Simulation summary

At the r2SCAN level, a (001)-oriented surface of monoclinic Te$_{2}$Se in P2$_{1}$/c shows a surface formation energy of 0.07 J/m².

According to r2SCAN+rVV10, monoclinic AsSeBr in P2$_{1}$/c has a magnetic moment per atom of 0.00 μB/atom.

At the r2SCAN level, orthorhombic Sr$_{2}$Ga$_{3}$Si in Fmmm shows a reflectance dip wavelength of 430 nm and a dip reflectance of 40 %.

According to r2SCAN, CaZrFe4Si4 in P4/mmm has a C$_{abs}$/V of a small sphere in water (400–700 nm) of 18 μm²/μm³ and a C$_{abs}$/V of a small sphere in water (700–1350 nm) of 5.8 μm²/μm³.

According to r2SCAN+U, monoclinic NaCrF$_{4}$ in P2$_{1}$/c (absolute temperature 300 K) has a median phonon group velocity (heat-carrying modes, minimum-κ direction) of 1.5 km s⁻¹ and a median lifetime of the phonons responsible for heat conduction along the hardest heat-flow direction of 4.5 ps.

At the r2SCAN+U level, tetragonal BaEuCu$_{2}$Se$_{2}$F$_{2}$ in P4mm shows a mean local plus induced spin moment per Eu atom of 6.99 μ_B.

According to r2SCAN+rVV10, triclinic C$_{14}$H$_{14}$Cl$_{2}$HgN$_{2}$O in P$\bar{1}$ has a hull distance of 236 meV/atom, a cohesive energy per atom of 4.75 eV per atom, a mass density of 2.26 g cm⁻³ and an E$_{form}$ (SOC) of -0.146 eV per atom.

According to r2SCAN+rVV10 with HSE06 band edges, a S vacancy (VS) in tetragonal Bi$_{2}$OS$_{2}$ in P4/nmm (2c position, (x, y, z) = (0.25, 0.25, 0.81)) has a N$_{unpaired}$ (q = +2) of 0.00, a N$_{unpaired}$ (q = +1) of 1 and a N$_{unpaired}$ (q = 0) of 0.00.

According to r2SCAN+U+rVV10, trigonal Cs$_{2}$KNiBr$_{6}$ in P$\bar{3}$m1 has an electric field gradient V$_{zz}$ at Cs of 6.02 ×10²¹ V/m², a η$_{Q}$(Cs) of 0.00, a magnitude of e²qQ/h at the Cs site of 0.500 MHz, a max. NQR freq. (Cs) of 0.107 MHz, an electric field gradient V$_{zz}$ at K of -2.29 ×10²¹ V/m² and a η$_{Q}$(K) of 0.00.

According to PBEsol, orthorhombic ordered Sn$_{0.75}$Ge$_{0.25}$Te in Cmmm has a mass density of 6.600 g cm⁻³ and a ⟨d$_{NN}$⟩ of 3.053 Å.

At the HSE06 level, half-Heusler ErNiSb in F-43m (remark: 4f levels left out) shows a calculated band gap E$_{g}$ of 0.42 eV.

According to r2SCAN, perovskite LaErO$_{3}$ (remark: without LO-TO splitting) has a top zone-centre optical mode of 629 cm^-1.